ordered GaP0.6As0.2Sb0.2 in R3m, No. 160
functional: MACE-MPA-0 (machine-learned potential)
bulk modulus K: 68 GPa

SrRhIrGe2 in F222
functional: optB88-vdW
DOS within ~0.4 eV of E_F: 0.321 states/eV per atom

LiMgSc8Cd2Zn4 in P2/m, No. 10
functional: DFT (PBEsol)
mean atomic volume: 19.6 Å3/atom

LiBO2 in Cc
functional: RPA@r2SCAN
ΔH_f: -2.59 eV atom⁻¹
experimental value: LiBO2 (monoclinic, P21/c): formation enthalpy -1019.2 kJ/mol, or -2.6408 eV/atom (298 K)

LuYO4 in Cm, No. 8
functional: PET-OMat-S+D3(BJ) (machine-learned potential)
mean atomic volume: 12.4 Å3/atom

LiFeN in Pnma, No. 62
functional: r2SCAN meta-GGA
electric field gradient (EFG) V_zz at lithium nuclei: 0.126 ×10²¹ V/m²
EFG asymmetry parameter η at the Li site: 0.55
Li NQCC (absolute value): 0.122 MHz
highest Li NQR frequency: 0.064 MHz
electric field gradient (EFG) V_zz at iron nuclei: 7.06 ×10²¹ V/m²
EFG asymmetry parameter η at the Fe site: 0.52

Y2Pt4InGe3 in P-4m2, No. 115
functional: r2SCAN meta-GGA
In 5p orbital occupancy per atom: 2.2
mean energy of the filled indium 5p states measured from the Fermi level: -4.05 eV
Ge 4s orbital occupancy per atom: 1.4
mean energy of the filled germanium 4s states measured from the Fermi level: -9.53 eV
Ge 4p orbital occupancy per atom: 2.9
mean energy of the filled germanium 4p states measured from the Fermi level: -4.09 eV

Tl2PbMo2O8 in R-3m, No. 166
functional: r2SCAN meta-GGA
VB1–VB2 splitting: 0.16 eV

Ti4C3Sb in R-3m, No. 166
functional: PET-OMAD-S (machine-learned potential)
mean atomic volume: 12.2 Å3/atom

InPSeS3 in P1, No. 1, at 300 K
functional: r2SCAN+rVV10
cubic-to-harmonic force ratio in percent at classical thermal displacements: 16
4ph percentage of the scattering rate of heat-carrying modes: 13
Wigner coherence term as a percentage of total κ_L: 1

Zr5ZnAl4 in P4/mmm, No. 123
functional: r2SCAN meta-GGA
real permittivity ε′ at 633 nm: 0.40
absorptive part ε_2 of the complex permittivity for 633 nm light: 17

AgPdPtO4 in Imma, No. 74
functional: r2SCAN meta-GGA
mean atomic volume: 12.9 Å3/atom

SrTiO3/BaTiO3 on KTaO3(001)
functional: a dielectric-dependent hybrid + SOC
VBM of the first layer relative to the second layer: -0.010 eV
computed E_g(first layer): 3.371 eV
computed E_g(second layer): 3.197 eV
experimental value: the interface of SrTiO3 with BaTiO3: valence band offset 0 eV (in size)

CaTi4(PO4)6 in R-3, at 300 K
functional: r2SCAN meta-GGA
cubic-to-harmonic force ratio in percent at classical thermal displacements: 13

KRbPdO2 in C2/m, No. 12
functional: AM05
one-third of the trace of the high-frequency dielectric tensor: 4.427
directionally averaged long-wavelength refractive index: 2.104

YPd3Au4 in I4/mmm
functional: r2SCAN meta-GGA
bandgap calculated with spin–orbit coupling (SOC): 0.00 eV

Ag2AlS3 in Imm2
functional: r2SCAN meta-GGA
bulk modulus K: 64 GPa

NiCu in P4/nmm, No. 129
functional: r2SCAN meta-GGA
bulk modulus K: 189 GPa

CaB2S3O13 in P21/m, electrons
functional: HSE06 + SOC
thermoelectric power (TEP) at 600 K with doping of 1e+18 per cubic centimetre: -522 μV/K
thermoelectric power (TEP) at 600 K with doping of 1e+19 per cubic centimetre: -326 μV/K
thermoelectric power (TEP) at 600 K with doping of 1e+20 per cubic centimetre: -150 μV/K
thermoelectric power (TEP) at 600 K with doping of 1e+21 per cubic centimetre: -15 μV/K

Ba4LaO4 in I4/m, No. 87
functional: r2SCAN meta-GGA
minimum principal-axis plasma energy ħω_p,min: 2.45 eV
ω_p,mid/ω_p,max (principal values): 0.53
α_sol (flat surface): 61 %
light transmittance τ_v of a layer of thickness 200 nm under daylight illumination: 5 %
−ε_1/ε_2 at 555 nm: 0.00
R(555 nm): 24 %

rock-salt MgSe in Fm-3m, No. 225
functional: r2SCAN+rVV10
density: 4.23 g/cm3
ΔE vs. competing phases: -720 meV per atom
cohesion energy: 3.73 eV atom⁻¹
experimental value: density 4.2 g/cm³ (rock salt); MgSe (phase not stated): cohesive energy 662 kJ/mol, or 3.43 eV per atom (heats of formation)

SrCr2PaO8 in I-4m2, No. 119
functional: HSE06 hybrid DFT
maximum absolute local magnetic moment on Cr (atomic-sphere integration): 1.51 μ_B

FeRuAl2 in P4/mmm, No. 123
functional: r2SCAN + SOC
iron orbital moment m_orb for S ∥ a: 0.083 μ_B
aluminum orbital moment m_orb for S ∥ a: 0.004 μ_B

bilayer with HfSSe on top of MoTeS
functional: HSE06 with r2SCAN's spin-orbit shift
computed E_g(bottom layer): 1.49 eV
computed E_g(top layer): 1.41 eV

KNpS3 in Pm-3m, No. 221
functional: r2SCAN+rVV10
volume-normalised absorption cross-section of a small spherical particle in water over 400–700 nm: 14 μm²/μm³
volume-normalised absorption cross-section of a small spherical particle in water over 700–1350 nm: 9.4 μm²/μm³

Pb3CdSnS5 in R3m, No. 160
functional: PET-OMat-S (machine-learned potential)
mean atomic volume: 25.3 Å3/atom

Ba2GeNAs(010) surface in P21/m, No. 11, 6.3 Å film
functional: optPBE-vdW
computed E_g (direct): 0.419 eV

CaZn2Sn2 in P21/m, No. 11
functional: r2SCAN meta-GGA
perceptual lightness L*: 80
a* coordinate in CIELAB color space: -1
b*: -5
C* (CIELAB color): 5

PmCmV2O8 in I-4m2, No. 119
functional: r2SCAN meta-GGA
sizes of spin moments without 4f moments (with spin-orbit coupling, Cm): 6.15 μB
total m_s (with SOC, excl. 4f): 6.84 μB per formula unit

Ti4GaAsN2 in P-6m2, No. 187
functional: r2SCAN meta-GGA
minimum titanium–nitrogen bond distance d_min: 2.09 Å
minimum titanium–arsenic bond distance d_min: 2.57 Å
minimum titanium–gallium bond distance d_min: 2.79 Å

Na2Ti9O19 in C2/m, No. 12
functional: r2SCAN meta-GGA
hull distance: 21 meV per atom
cohesion energy: 6.46 eV atom⁻¹
density: 3.72 g/cm3

CaNi in P63/mmc, No. 194
functional: r2SCAN+rVV10
remark: metallic, and in good metals electrons carry most of the heat
B/G: 2.16
longitudinal wave speed c_L: 4.10 km/s
sound velocity v_T (shear mode): 2.20 km/s
average elastic wave velocity v_m: 2.45 km/s
Debye temperature: 252 K
minimum lattice thermal conductivity κ_min: 0.56 W m-1 K-1